Computed values

With r²SCAN+U, we obtain for GaNiAgF6 (space group P-31c) an energy above hull (E_hull) of 24 meV/atom and a ρ of 4.79 g/cm^3.
Calculations on Heusler InPd2Gd (+1% biaxial strain in the (001) plane) with PET-OMat-S (machine-learned potential) yield a softest optical mode frequency at q = 0 (negative if unstable) of 49.97 cm^-1.
Calculations on Ni3W (space group P63/mmc) with AM05 yield a density of electronic states g(E) within roughly 0.2 eV on either side of the Fermi level of 0.947 states/eV per atom and a relative energy vs. the I4/mmm polymorph of 45.85 meV/atom.
With r2SCAN meta-GGA, we obtain for ReNiS4 (space group Cmmm) a density of electronic states g(E) within roughly 0.2 eV on either side of the Fermi level of 0.640 states/eV per atom.